MnP (Cmcm) by HSE => unit cell volume 88.21 Å³, number of formula units Z 4, volume per atom 11.03 Å³
WGaF₆ (F4̄3m) by r2SCAN+SOC => unit cell volume (Z = 4) 582.3 Å³
HfO2 (P42/nmc) by SevenNet-l3i5 (machine-learned potential) => unit cell volume (6 atoms) 67.51 Å³
YScSe₃ (Cmcm) by r2SCAN+rVV10 => conventional cell volume 467.8 Å³, number of atoms in the cell 20
ordered Mg₀.₅Hg₀.₅S (P3m1) by HSE => conventional cell volume 194.6 Å³, number of atoms in the cell 8
Rb₆Ni₂O₅ (P4₂/mnm) by PBE+U => cell volume 589.7 Å³, number of atoms in the cell 26
CdAl₄As₄Te (R3m) by PET-OMat-S (machine-learned potential) => unit cell volume (hexagonal axes) 767.9 Å³, number of formula units Z 3
Au2Cd3 (P-3m1) by GGA-PBEsol => unit-cell volume 103.2 Å³, number of atoms in the cell 5
CaZrSb (P4/nmm) by r2SCAN+SOC => cell volume V (Z = 2) 160.5 Å³
Cs₂₀As₄PoS₁₅F₈ (Cm) by HSEsol => volume of the unit cell (96 atoms) 3407 Å³
Co₂Cu₄Al (C2/m) by PET-OMat-S (machine-learned potential) => unit cell volume 164.6 Å³, number of formula units Z 2, volume per atom 11.76 Å³
In₂Al₄N₃P₃ (P3m1) by r²SCAN => unit-cell volume (Z = 1) 200.6 Å³
GaP (P4₂/mnm) by r²SCAN => unit cell volume (8 atoms) 170.7 Å³
zinc-blende SnSi by GFN1-xTB (tight binding) => unit cell volume 219.5 Å³, number of formula units Z 4
rhombohedral BaTiO₃ by SevenNet-0 (machine-learned potential) => unit-cell volume (hexagonal axes, Z = 3) 203.1 Å³, volume per atom 13.54 Å³
VMoF₆ (I4/mmm) by CHGNet 0.3.0 (machine-learned potential) => volume of the unit cell (Z = 2) 268.8 Å³
ordered Sc₀.₂₅Al₀.₂₅Ga₀.₅N (Pm) by PET-OMat-S (machine-learned potential) => volume of the unit cell (8 atoms) 97.36 Å³, volume per atom 12.17 Å³
ordered PbTe₀.₅S₀.₅ (P4/mmm) by LDA => cell volume 114.3 Å³, number of atoms in the cell 4, volume per atom 28.58 Å³
CaMg₄ZnP₄ (Pm) by r2SCAN+rVV10 => unit cell volume 196.6 Å³, number of formula units Z 1
ordered YSc₀.₅Ga₀.₅N₂ (P2/m) by r²SCAN => conventional cell volume 101.1 Å³, number of atoms in the cell 8
FeNi₉ (P6̄m2) by PET-OMat-S (machine-learned potential) => cell volume V (10 atoms) 108.9 Å³
NbCu2Hg2 (I4/mmm) by r²SCAN => unit cell volume (Z = 2) 170.2 Å³
Nb2C (P-3m1) by AM05 => unit-cell volume (3 atoms) 41.70 Å³, volume per atom 13.90 Å³
TaNbMo2C2 (P3m1) by TPSS => unit cell volume 79.45 Å³, number of formula units Z 1
Tl2NiFeF6 (I4/mmm) by r2SCAN+U => volume of the conventional unit cell 282.8 Å³, number of atoms in the cell 20
TiMnO₃-II by r²SCAN => unit cell volume (hexagonal axes, Z = 6) 320.3 Å³
KCuH2O2 (C2) by PW91 => conventional cell volume 178.4 Å³, number of atoms in the cell 12, volume per atom 14.87 Å³
FeS (P63/mmc) by r²SCAN => volume of the conventional unit cell (Z = 2) 48.88 Å³
Li₂AgPS₄ (I4̄2m) by SevenNet-0 (machine-learned potential) => cell volume 329.3 Å³, number of formula units Z 2
TiVO₄ (I4̄m2) by AM05 => cell volume (12 atoms) 132.6 Å³, volume per atom 11.05 Å³
PdAl₂ (Fm3̄m) by r2SCAN-L => cell volume V 206.3 Å³, number of formula units Z 4
Ba₂GeSbAs (P2₁/m) by r2SCAN+rVV10 => unit cell volume 355.7 Å³, number of atoms in the cell 10